Compound & Space group & Theory & Superconducting gap [meV] & Gap spread [%] & London penetration depth [nm] & Coherence length [nm] & Sommerfeld coefficient with phonon enhancement [mJ/(K² mol of formula units)] & States of both spins at Fermi level [per eV per atom] \\
\hline
Ti4NbC4 & I4/m & r²SCAN & 0.26 & 62 & 65 & 200 & 13 & 0.43 \\